Sc₄HfCo₅ [P4/mmm] by r2SCAN → ρλ product along the least favorable axis 19.9 ×10⁻¹⁶ Ω m², transport spin polarisation 52 %
Y2Ga3Al [Fmmm] by r2SCAN → occupation n_3p per Al atom 2.3, Al 3p-band center vs. EF (occupied states) -2.78 eV